Calculated properties

HSE06+D3(BJ) gives Y2OS2 [Cmc2_1] a volume of the conventional unit cell of 374.6 Å³, a number of formula units Z of 4 and a volume per atom of 18.73 Å³.